We ran HSE06 on orthorhombic In₂GaAlN₂P₂ (Amm2) and found that its enthalpy of mixing ΔH_mix from the Amm2 end members Ga₃AlN₂P₂ and In₃AlN₂P₂ is -0.705 meV/atom.